compound  symmetry  method  direct-transition absorption onset at α = 1 × 10⁴ cm⁻¹ [eV]  calculated optical absorption onset relative to E_g [eV]  direct-transition absorption onset at α = 10 × 10⁴ cm⁻¹ [eV]  direct optical absorption coefficient α at λ = 589 nm [per μm]  ideal solar cell efficiency η (thickness L = 0.5 μm, direct absorption) [%]
Ca3Cu3(PO4)4  P21/c  r2SCAN shifted to the HSE06 gap  3.99  0.11  4.35  0.00  0.0